Simulation summary

amorphous Ta76Si24 oxide; r²SCAN+rVV10 (remark: a learned potential made the glass; this method failed its lab check; its conductivities tend to be low); Allen-Feldman thermal conductivity (100 K) 0.327 W/(m K); Allen-Feldman thermal conductivity (150 K) 0.435 W/(m K); Allen-Feldman thermal conductivity (200 K) 0.511 W/(m K); Allen-Feldman thermal conductivity (250 K) 0.569 W/(m K); Allen-Feldman thermal conductivity (400 K) 0.676 W/(m K); Allen-Feldman thermal conductivity (500 K) 0.715 W/(m K)
a-(HfO2)0.773(La2O3)0.227; r²SCAN+rVV10 (remark: a learned potential made the glass; this method failed its lab check; its conductivities tend to be low); Allen-Feldman thermal conductivity (100 K) 0.416 W/(m K); Allen-Feldman thermal conductivity (150 K) 0.558 W/(m K); Allen-Feldman thermal conductivity (200 K) 0.661 W/(m K); Allen-Feldman thermal conductivity (250 K) 0.732 W/(m K); Allen-Feldman thermal conductivity (400 K) 0.842 W/(m K); Allen-Feldman thermal conductivity (500 K) 0.875 W/(m K)
a-Si0.94La0.06O1.09N0.59; r²SCAN+rVV10 (remark: a learned potential made the glass; this method failed its lab check; its conductivities tend to be low); Allen-Feldman thermal conductivity (600 K) 1.21 W/(m K)
a-(Ta2O5)0.6(Nb2O5)0.3(Y2O3)0.1; r²SCAN+rVV10 (remark: a learned potential made the glass; this method failed its lab check; its conductivities tend to be low); Allen-Feldman thermal conductivity (100 K) 0.351 W/(m K); Allen-Feldman thermal conductivity (150 K) 0.472 W/(m K); Allen-Feldman thermal conductivity (200 K) 0.558 W/(m K); Allen-Feldman thermal conductivity (250 K) 0.620 W/(m K); Allen-Feldman thermal conductivity (400 K) 0.727 W/(m K); Allen-Feldman thermal conductivity (500 K) 0.762 W/(m K)
a-Sn6Ge28Te45Se21 (at.%); r²SCAN+rVV10 (remark: a learned potential made the glass; this method failed its lab check; its conductivities tend to be low); Allen-Feldman thermal conductivity (100 K) 0.130 W/(m K); Allen-Feldman thermal conductivity (150 K) 0.135 W/(m K); Allen-Feldman thermal conductivity (200 K) 0.137 W/(m K); Allen-Feldman thermal conductivity (250 K) 0.138 W/(m K); Allen-Feldman thermal conductivity (400 K) 0.139 W/(m K); Allen-Feldman thermal conductivity (500 K) 0.140 W/(m K)
a-(HfO2)0.697(Al2O3)0.124(SiO2)0.09(ZrO2)0.09; r²SCAN+rVV10 (remark: a learned potential made the glass; this method failed its lab check; its conductivities tend to be low); Allen-Feldman thermal conductivity (100 K) 0.369 W/(m K); Allen-Feldman thermal conductivity (150 K) 0.522 W/(m K); Allen-Feldman thermal conductivity (200 K) 0.642 W/(m K); Allen-Feldman thermal conductivity (250 K) 0.732 W/(m K); Allen-Feldman thermal conductivity (400 K) 0.882 W/(m K); Allen-Feldman thermal conductivity (500 K) 0.929 W/(m K)
a-C48H27B25 (ρ = 2.007 g/cm³); r²SCAN+rVV10 (remark: a learned potential made the glass; this method failed its lab check; its conductivities tend to be low); Allen-Feldman thermal conductivity (600 K) 1.78 W/(m K)
a-Si39C41N13O7 (at.%, ρ = 2.547 g/cm³); r²SCAN+rVV10 (remark: a learned potential made the glass; this method failed its lab check; its conductivities tend to be low); Allen-Feldman thermal conductivity (100 K) 0.448 W/(m K); Allen-Feldman thermal conductivity (150 K) 0.702 W/(m K); Allen-Feldman thermal conductivity (200 K) 0.882 W/(m K); Allen-Feldman thermal conductivity (250 K) 1.01 W/(m K); Allen-Feldman thermal conductivity (400 K) 1.20 W/(m K); Allen-Feldman thermal conductivity (500 K) 1.25 W/(m K)
a-In13Ge25Se62 (at.%); r²SCAN+rVV10 (remark: a learned potential made the glass; this method failed its lab check; its conductivities tend to be low); Allen-Feldman thermal conductivity (100 K) 0.155 W/(m K); Allen-Feldman thermal conductivity (150 K) 0.167 W/(m K); Allen-Feldman thermal conductivity (200 K) 0.172 W/(m K); Allen-Feldman thermal conductivity (250 K) 0.174 W/(m K); Allen-Feldman thermal conductivity (400 K) 0.177 W/(m K); Allen-Feldman thermal conductivity (500 K) 0.178 W/(m K)
a-Si67N17H16 (ρ = 2.361 g/cm³); r²SCAN+rVV10 (remark: a learned potential made the glass; this method failed its lab check; its conductivities tend to be low); Allen-Feldman thermal conductivity (600 K) 0.770 W/(m K)
a-(TiO2)0.442(Nb2O5)0.061(Bi2O3)0.044(TeO2)0.453; r²SCAN+rVV10 (remark: a learned potential made the glass; this method failed its lab check; its conductivities tend to be low); Allen-Feldman thermal conductivity (100 K) 0.331 W/(m K); Allen-Feldman thermal conductivity (150 K) 0.457 W/(m K); Allen-Feldman thermal conductivity (200 K) 0.549 W/(m K); Allen-Feldman thermal conductivity (250 K) 0.617 W/(m K); Allen-Feldman thermal conductivity (400 K) 0.730 W/(m K); Allen-Feldman thermal conductivity (500 K) 0.767 W/(m K)
a-(SiO2)0.83(Li2O)0.17; r²SCAN+rVV10 (remark: a learned potential made the glass; this method failed its lab check; its conductivities tend to be low); Allen-Feldman thermal conductivity (100 K) 0.476 W/(m K); Allen-Feldman thermal conductivity (150 K) 0.678 W/(m K); Allen-Feldman thermal conductivity (200 K) 0.822 W/(m K); Allen-Feldman thermal conductivity (250 K) 0.926 W/(m K); Allen-Feldman thermal conductivity (400 K) 1.11 W/(m K); Allen-Feldman thermal conductivity (500 K) 1.17 W/(m K)
amorphous Sn43Ge29In28 oxide; r²SCAN+rVV10 (remark: a learned potential made the glass; this method failed its lab check; its conductivities tend to be low); Allen-Feldman thermal conductivity (100 K) 0.408 W/(m K); Allen-Feldman thermal conductivity (150 K) 0.540 W/(m K); Allen-Feldman thermal conductivity (200 K) 0.632 W/(m K); Allen-Feldman thermal conductivity (250 K) 0.696 W/(m K); Allen-Feldman thermal conductivity (400 K) 0.798 W/(m K); Allen-Feldman thermal conductivity (500 K) 0.830 W/(m K)
a-(SiO2)0.726(Al2O3)0.274; r²SCAN+rVV10 (remark: a learned potential made the glass; this method failed its lab check; its conductivities tend to be low); Allen-Feldman thermal conductivity (100 K) 0.460 W/(m K); Allen-Feldman thermal conductivity (150 K) 0.660 W/(m K); Allen-Feldman thermal conductivity (200 K) 0.803 W/(m K); Allen-Feldman thermal conductivity (250 K) 0.907 W/(m K); Allen-Feldman thermal conductivity (400 K) 1.09 W/(m K); Allen-Feldman thermal conductivity (500 K) 1.15 W/(m K)
a-(SiO2)0.883(P2O5)0.084(Al2O3)0.034; r²SCAN+rVV10 (remark: a learned potential made the glass; the cells have voids; this method failed its lab check; its conductivities tend to be low); Allen-Feldman thermal conductivity (100 K) 0.448 W/(m K); Allen-Feldman thermal conductivity (150 K) 0.623 W/(m K); Allen-Feldman thermal conductivity (200 K) 0.745 W/(m K); Allen-Feldman thermal conductivity (250 K) 0.833 W/(m K); Allen-Feldman thermal conductivity (400 K) 0.990 W/(m K); Allen-Feldman thermal conductivity (500 K) 1.05 W/(m K)
a-Si57H30N13 (ρ = 2.088 g/cm³); r²SCAN+rVV10 (remark: a learned potential made the glass; this method failed its lab check; its conductivities tend to be low); Allen-Feldman thermal conductivity (600 K) 0.609 W/(m K)
amorphous Si9Ge7Te62Se22; r²SCAN+rVV10 (remark: a learned potential made the glass; this method failed its lab check; its conductivities tend to be low); Allen-Feldman thermal conductivity (600 K) 0.123 W/(m K)
a-Ge17Sb30Te34Se19 (at.%); r²SCAN+rVV10 (remark: a learned potential made the glass; this method failed its lab check; its conductivities tend to be low); Allen-Feldman thermal conductivity (100 K) 0.153 W/(m K); Allen-Feldman thermal conductivity (150 K) 0.160 W/(m K); Allen-Feldman thermal conductivity (200 K) 0.163 W/(m K); Allen-Feldman thermal conductivity (250 K) 0.164 W/(m K); Allen-Feldman thermal conductivity (400 K) 0.165 W/(m K); Allen-Feldman thermal conductivity (500 K) 0.166 W/(m K)
a-Ge24Se76 (at.%); r²SCAN+rVV10 (remark: a learned potential made the glass; this method failed its lab check; its conductivities tend to be low); Allen-Feldman thermal conductivity (100 K) 0.122 W/(m K); Allen-Feldman thermal conductivity (150 K) 0.131 W/(m K); Allen-Feldman thermal conductivity (200 K) 0.134 W/(m K); Allen-Feldman thermal conductivity (250 K) 0.136 W/(m K); Allen-Feldman thermal conductivity (400 K) 0.139 W/(m K); Allen-Feldman thermal conductivity (500 K) 0.140 W/(m K)
a-Ge31Se69 (at.%); r²SCAN+rVV10 (remark: a learned potential made the glass; this method failed its lab check; its conductivities tend to be low); Allen-Feldman thermal conductivity (100 K) 0.132 W/(m K); Allen-Feldman thermal conductivity (150 K) 0.143 W/(m K); Allen-Feldman thermal conductivity (200 K) 0.148 W/(m K); Allen-Feldman thermal conductivity (250 K) 0.151 W/(m K); Allen-Feldman thermal conductivity (400 K) 0.154 W/(m K); Allen-Feldman thermal conductivity (500 K) 0.155 W/(m K)
a-Si0.59Al0.41O0.74N0.71; r²SCAN+rVV10 (remark: a learned potential made the glass; this method failed its lab check; its conductivities tend to be low); Allen-Feldman thermal conductivity (100 K) 0.490 W/(m K); Allen-Feldman thermal conductivity (150 K) 0.769 W/(m K); Allen-Feldman thermal conductivity (200 K) 0.980 W/(m K); Allen-Feldman thermal conductivity (250 K) 1.14 W/(m K); Allen-Feldman thermal conductivity (400 K) 1.41 W/(m K); Allen-Feldman thermal conductivity (500 K) 1.51 W/(m K)
a-Hf0.46Al0.44La0.05Si0.05O1.63N0.09; r²SCAN+rVV10 (remark: a learned potential made the glass; this method failed its lab check; its conductivities tend to be low); Allen-Feldman thermal conductivity (100 K) 0.369 W/(m K); Allen-Feldman thermal conductivity (150 K) 0.537 W/(m K); Allen-Feldman thermal conductivity (200 K) 0.672 W/(m K); Allen-Feldman thermal conductivity (250 K) 0.773 W/(m K); Allen-Feldman thermal conductivity (400 K) 0.944 W/(m K); Allen-Feldman thermal conductivity (500 K) 0.999 W/(m K)
a-C54H46 (ρ = 1.783 g/cm³); r²SCAN+rVV10 (remark: a learned potential made the glass; this method failed its lab check; its conductivities tend to be low); Allen-Feldman thermal conductivity (100 K) 0.351 W/(m K); Allen-Feldman thermal conductivity (150 K) 0.540 W/(m K); Allen-Feldman thermal conductivity (200 K) 0.698 W/(m K); Allen-Feldman thermal conductivity (250 K) 0.828 W/(m K); Allen-Feldman thermal conductivity (400 K) 1.10 W/(m K); Allen-Feldman thermal conductivity (500 K) 1.22 W/(m K)
a-(HfO2)0.71(Ta2O5)0.29; r²SCAN+rVV10 (remark: a learned potential made the glass; this method failed its lab check; its conductivities tend to be low); Allen-Feldman thermal conductivity (100 K) 0.380 W/(m K); Allen-Feldman thermal conductivity (150 K) 0.517 W/(m K); Allen-Feldman thermal conductivity (200 K) 0.622 W/(m K); Allen-Feldman thermal conductivity (250 K) 0.700 W/(m K); Allen-Feldman thermal conductivity (400 K) 0.834 W/(m K); Allen-Feldman thermal conductivity (500 K) 0.877 W/(m K)